Calculated properties

## La₅Gd₃O₁₂ (P1, no. 1), 155Gd nuclear gamma resonance (NGR) spectrum
r²SCAN results
site-averaged isomer shift δ_IS (rel. to SmPd₃ source): 0.51 mm/s

## Gd₃NpO₄Br₄ (Amm2, no. 38), 155Gd nuclear gamma resonance (NGR) spectrum
r²SCAN+rVV10 results
site-averaged isomer shift δ_IS (rel. to SmPd₃ source): 0.53 mm/s